Computed values

Crystal, Symmetry, Method, Result
La2MgSn, P4/mmm, r2SCAN meta-GGA, quadrupole coupling size (Mg) 4.87 MHz; highest NQR line (Mg) 1.46 MHz; field gradient Vzz (Sn) -9.99 ×10²¹ V/m²; field gradient's asymmetry (Sn) 0.00
Cs2PuBr6, Fm-3m, r2SCAN+U, quadrupole coupling size (Br) 71.1 MHz; highest NQR line (Br) 35.6 MHz
VW6Mo, P4/mmm, r2SCAN meta-GGA, quadrupole coupling size (Mo) 0.273 MHz; highest NQR line (Mo) 0.082 MHz
HfTiZnGa, I-4m2, r2SCAN meta-GGA, quadrupole coupling size (Ti) 17.1 MHz; highest NQR line (Ti) 3.65 MHz; field gradient Vzz (Zn) -5.24 ×10²¹ V/m²; field gradient's asymmetry (Zn) 0.04; quadrupole coupling size (Zn) 15.5 MHz; highest NQR line (Zn) 4.63 MHz
Na2Ni(SO4)2·4H2O, P2_1/c, r2SCAN+U, quadrupole coupling size (Ni) 9.23 MHz; highest NQR line (Ni) 4.82 MHz; field gradient Vzz (S) -1.01 ×10²¹ V/m²; field gradient's asymmetry (S) 0.40; quadrupole coupling size (S) 1.69 MHz; highest NQR line (S) 0.865 MHz
CaIrInSn, Cmc2_1, r2SCAN meta-GGA, quadrupole coupling size (In) 208 MHz; highest NQR line (In) 34.7 MHz; field gradient Vzz (Sn) 14.6 ×10²¹ V/m²; field gradient's asymmetry (Sn) 0.09
NaGaCl4 (sodium tetrachlorogallate), P2_12_12_1, r2SCAN+rVV10, quadrupole coupling size (Ga) 5.17 MHz; highest NQR line (Ga) 2.69 MHz
NiTcO5, C2/c, r2SCAN+U, quadrupole coupling size (Tc) 14.9 MHz; highest NQR line (Tc) 2.41 MHz
BaCa2LaNi, P4/mmm, r2SCAN meta-GGA, quadrupole coupling size (Ca) 4.62 MHz; highest NQR line (Ca) 0.988 MHz; field gradient Vzz (La) -2.45 ×10²¹ V/m²; field gradient's asymmetry (La) 0.00; quadrupole coupling size (La) 12.2 MHz; highest NQR line (La) 2.61 MHz
Sr3GaAlSn2, Imm2, r2SCAN meta-GGA, quadrupole coupling size (Al) 4.75 MHz; highest NQR line (Al) 1.41 MHz
MgCrP2O7, C2, r2SCAN+U, quadrupole coupling size (Cr) 18.7 MHz; highest NQR line (Cr) 9.37 MHz; field gradient Vzz (P) 6.13 ×10²¹ V/m²; field gradient's asymmetry (P) 0.18
KCaPu2Br8, P2/m, r2SCAN+U, quadrupole coupling size (Ca) 1.87 MHz; highest NQR line (Ca) 0.400 MHz
BaMg4Au4, P42/nmc, r2SCAN meta-GGA, quadrupole coupling size (Mg) 2.85 MHz; highest NQR line (Mg) 0.766 MHz
Li2BaSbH, Cmcm, r2SCAN meta-GGA, quadrupole coupling size (Ba) 64.7 MHz; highest NQR line (Ba) 36.4 MHz; field gradient Vzz (Sb) 7.34 ×10²¹ V/m²; field gradient's asymmetry (Sb) 0.04; quadrupole coupling size (Sb) 96.4 MHz; highest NQR line (Sb) 28.9 MHz
BaNiPuS3, Cmcm, r2SCAN meta-GGA, quadrupole coupling size (Ni) 10.9 MHz; highest NQR line (Ni) 5.77 MHz
Ba2SrGa2Al3, P6_3/mmc, r2SCAN meta-GGA, quadrupole coupling size (Sr) 2.51 MHz; highest NQR line (Sr) 0.419 MHz; field gradient Vzz (Ga) -3.79 ×10²¹ V/m²; field gradient's asymmetry (Ga) 0.00; quadrupole coupling size (Ga) 15.7 MHz; highest NQR line (Ga) 7.84 MHz
BaSr2WN4, Pmn2_1, r2SCAN meta-GGA, quadrupole coupling size (Sr) 28.7 MHz; highest NQR line (Sr) 4.77 MHz; field gradient Vzz (W) 14.6 ×10²¹ V/m²; field gradient's asymmetry (W) 0.33
LaAsO4 (lanthanum arsenate), I4_1/a, r2SCAN meta-GGA, quadrupole coupling size (As) 22.9 MHz; highest NQR line (As) 11.5 MHz; field gradient Vzz (O) 13.2 ×10²¹ V/m²; field gradient's asymmetry (O) 0.19; quadrupole coupling size (O) 8.20 MHz; highest NQR line (O) 2.44 MHz
Y3Fe6Al2, Im-3m, r2SCAN meta-GGA, quadrupole coupling size (Al) 4.73 MHz; highest NQR line (Al) 1.42 MHz
Sr3Co2O4Cl2, I4/mmm, r2SCAN+U, quadrupole coupling size (O) 3.86 MHz; highest NQR line (O) 1.09 MHz; field gradient Vzz (Cl) 0.64 ×10²¹ V/m²; field gradient's asymmetry (Cl) 0.00; quadrupole coupling size (Cl) 1.26 MHz; highest NQR line (Cl) 0.632 MHz
LiInPaSe3, P2_1/m, r2SCAN+rVV10, quadrupole coupling size (In) 46.0 MHz; highest NQR line (In) 7.01 MHz
C21H14BrClN2, P-1, r2SCAN+rVV10, quadrupole coupling size (Cl) 68.3 MHz; highest NQR line (Cl) 34.2 MHz
Ca3ZnAl, Cmcm, r2SCAN meta-GGA, quadrupole coupling size (Al) 0.817 MHz; highest NQR line (Al) 0.243 MHz
K2ReF6 (potassium hexafluororhenate(IV)), P-3m1, r2SCAN meta-GGA, quadrupole coupling size (Re) 382 MHz; highest NQR line (Re) 115 MHz; field gradient Vzz (F) 10.5 ×10²¹ V/m²; field gradient's asymmetry (F) 0.09
AgCuAsS4, I-4, r2SCAN meta-GGA, quadrupole coupling size (S) 31.5 MHz; highest NQR line (S) 16.0 MHz
BaSrTi2O6 (BST50), I4mm, r2SCAN meta-GGA, quadrupole coupling size (Sr) 0.653 MHz; highest NQR line (Sr) 0.109 MHz; field gradient Vzz (Ti) 1.02 ×10²¹ V/m²; field gradient's asymmetry (Ti) 0.34; quadrupole coupling size (Ti) 6.07 MHz; highest NQR line (Ti) 1.29 MHz
K8CaSe6, I-42m, r2SCAN+rVV10, quadrupole coupling size (Ca) 3.05 MHz; highest NQR line (Ca) 0.654 MHz
EuZn2Si2, I4/mmm, r2SCAN meta-GGA, quadrupole coupling size (Zn) 8.80 MHz; highest NQR line (Zn) 2.64 MHz; field gradient Vzz (Si) 1.93 ×10²¹ V/m²; field gradient's asymmetry (Si) 0.00
NiPd2Sn8, P-1, r2SCAN meta-GGA, quadrupole coupling size (Pd) 47.0 MHz; highest NQR line (Pd) 12.5 MHz
SrPtSb, I41md, r2SCAN+rVV10, quadrupole coupling size (Sb) 49.5 MHz; highest NQR line (Sb) 14.1 MHz
NaMnCrF6, P321, r2SCAN+U, quadrupole coupling size (Mn) 8.91 MHz; highest NQR line (Mn) 2.52 MHz
C20H14N2O2, P2_1/c, r2SCAN+rVV10, quadrupole coupling size (N) 4.42 MHz; highest NQR line (N) 3.50 MHz